Sc4LiMg (space group P-1) by r2SCAN (remark: doubtful: the cells may differ in a second way, such as a distortion that only some of them made, so their differences needn't come from the stated change) → mean distance to the nearest neighbour 2.995 Å, mean distance from Mg to its 12 nearest neighbours 3.220 Å, mean distance from Li to its 12 nearest neighbours 3.215 Å
lithium orthotantalate (Li3TaO4) (space group C2/m), evaluated at temperature T = 300 K by r2SCAN → median free path (heat carriers) 13 nm, median speed (heat carriers) 4.2 km/s, median lifetime (heat carriers) 2.8 ps
SrCu2Se2 (space group I4/mmm) by r2SCAN → volume 20.1 Å³/atom
Cs2MgCl4 (space group I4/mmm) by r2SCAN → shear modulus 9 GPa, Young's modulus 23 GPa
Sc2MnPd9 (space group P4/mmm) by r2SCAN → states at the Fermi level per eV per atom of its element (Sc 3d) 0.51, states at the Fermi level per eV per atom of its element (Mn 3d) 0.30, states at the Fermi level per eV per atom of its element (Pd 4d) 0.66
Na2PaSnTe4 (space group P2/m) by r2SCAN+rVV10 → energy above hull 27 meV/atom, cohesive energy 3.74 eV/atom, density 5.85 g/cm³, formation energy with spin-orbit coupling -0.912 eV/atom
Ag2CuPO4 (space group P1) by r2SCAN → vibrational free energy (50 K) 65 meV/atom, vibrational free energy (100 K) 61 meV/atom, vibrational free energy (200 K) 45 meV/atom, vibrational free energy (298 K) 21 meV/atom, vibrational free energy (600 K) -89 meV/atom, vibrational free energy (1000 K) -290 meV/atom
BeWO4 (space group P2/c) by r2SCAN → volume 10.5 Å³/atom
KBa2ReO6 (space group Fm-3m) by LDA (remark: doubtful: it includes the strain energy of another functional's geometry) → formation energy -2.54 eV/atom
Li2PuTiF8 (space group I-4) by r2SCAN+U → other spins edge below the valence band top 4.34 eV, other spins edge above the conduction band bottom 0.78 eV
C12H10N2NiO4 (space group C2/c) by r2SCAN+rVV10 → bulk over shear modulus 3.40, longitudinal sound speed 3.31 km/s, transverse sound speed 1.52 km/s, mean sound speed 1.71 km/s, Debye temperature 230 K, minimum lattice thermal conductivity 0.72 W/(m K)
C12H18MnO14S2 (space group P-1) by r2SCAN+U+rVV10 → magnetisation 0.13 T
Na2ScNpS4 (space group P2/m) by r2SCAN → other spins edge below the valence band top 2.16 eV, other spins edge above the conduction band bottom 0.22 eV
GaS/WTe2 vdW heterojunction by r2SCAN+rVV10 → binding energy 14.60 meV/Å², spacing 3.728 Å, interface dipole -0.013 eV
germanium dioxide (GeO2) (space group R32) by HSE06 → calculated least direct gap 5.39 eV, calculated band gap with spin-orbit coupling 5.39 eV; vs experimental value: GeO2 (amorphous): optical gap = 5.6 eV (absorption edge, fused glass); GeO2 (rutile, P42/mnm): band gap = 4.6 eV
CrRh (space group P4/mmm), (1 1 0) facet, film thickness 5.5 Å by HISS → calculated band gap 0.00 eV
Cr4Al (space group I4/m) by HSEsol+SOC → volume 11.4 Å³/atom
Rb2CuF4 (space group Cmce) by r2SCAN → energy above hull 0.0 meV/atom, cohesive energy 3.82 eV/atom, density 4.32 g/cm³
ordered Ba1.25Sr0.75Au (space group Cm) by r2SCAN → density of states within about 0.4 eV of the Fermi level 0.828 states/eV per atom, highest zone-centre vibration of the computed cell 103.1 cm⁻¹
Cmcm VB(010) on P42/nmc ZrO2(100) by r2SCAN+rVV10 → shortest distance across 1.83 Å, interface dipole 0.587 eV
Ni3Rh (space group I4/mmm) by r2SCAN → bulk modulus 225 GPa
Tl5Te2Br (space group I4/mcm) by r2SCAN+rVV10 (remark: has imaginary modes) → most imaginary phonon frequency -8 cm-1
Ti2Os (space group P-3m1), (0001) surface by r2SCAN → work function 3.53 eV
ordered Hf0.5Zr0.5S2 (space group P2/m), ε_biax = -1.6% in the (001) plane by r2SCAN+D3(BJ) → longest distance from S to its first shell of neighbours 2.566 Å, strain normal to the (001) plane 0.423 %
ScPt2In7 (space group I4/mmm) by r2SCAN (remark: metallic, and in good metals electrons carry most of the heat) → bulk over shear modulus 2.47, longitudinal sound speed 3.79 km/s, transverse sound speed 1.95 km/s, mean sound speed 2.18 km/s, Debye temperature 231 K, minimum lattice thermal conductivity 0.54 W/(m K)
ZnAl4 (space group R-3m) by r2SCAN → calculated band gap 0.00 eV
YScGe2 (space group Amm2) by MACE-MPA-0 (machine-learned potential) → lowest optical phonon at the zone centre (negative if imaginary) 101.6 cm⁻¹
Sr2Rh3Zn (space group R-3m) by r2SCAN → density 7.97 g/cm³, energy above competing phases -1 meV/atom, cohesive energy 3.92 eV/atom, states at Fermi level 0.53 per eV per atom
Sc5Sn3S (space group P63/mcm) by r2SCAN → electrons per atom (filled shells, S 3p) 4.7, band centre from the Fermi level (filled shells, S 3p) -5.11 eV
MgIn2Se4 (space group R-3m), at 600 K by r2SCAN+rVV10 → lattice thermal conductivity 2.8 W/(m K), isotopically pure lattice thermal conductivity 2.9 W/(m K), lattice thermal conductivity in 100 nm grains 2.2 W/(m K), lattice thermal diffusivity 1.9 mm²/s, isochoric heat capacity 1.51 MJ/(m³ K), heat capacity weighted anharmonic linewidth percent of frequency 4.1
ordered CaPd2Sn0.5Ge1.5 (space group P-4m2) by r2SCAN → interband ε2 (3 eV) 4.5, interband ε2 (5 eV) 7.0
TiNb3Si2 (space group Fmm2) by mBEEF → density of states within about 0.4 eV of the Fermi level 0.653 states/eV per atom, energy of mixing from Ti2Si and Nb2Si in the I4/mcm structure -12.17 meV/atom